* orthorhombic Tm₂ZrO₅ [#63]: r2SCAN0 high-frequency dielectric constant 3.31, lowest optical phonon frequency at Γ 88 cm^-1, maximum zone-center phonon frequency with LO-TO splitting 803 cm^-1
* monoclinic BaLaAgS₃ [#12]: r2SCAN+rVV10 elastic modulus c44 39.3 GPa, elastic modulus c55 22.2 GPa, elastic modulus c66 24.7 GPa, elastic modulus c15 1.1 GPa, elastic modulus c25 -2.7 GPa, elastic modulus c35 -4.0 GPa
* cubic KBaHgAs [#216]: r²SCAN minimum optical phonon frequency ω_min at the Γ point (imaginary modes negative) 54.22 cm^-1, direction-averaged lattice contribution to the thermal conductivity at room temperature 0.519 W m-1 K-1, mean κ_lat of the monoisotopic crystal at room temperature 0.520 W m-1 K-1
* o-hafnium dioxide [#29], Sr–Ti complex (Sr_Hf–Ti_Hf): HSE06 (remark: the host may rearrange around Sr_Hf–Ti_Hf(+2); the host may rearrange around Sr_Hf(+2)) pair binding energy (Sr_Hf[2+] + Ti_Hf[0] -> (Sr_Hf-Ti_Hf)[2+], > 0 is attractive) 0.62 eV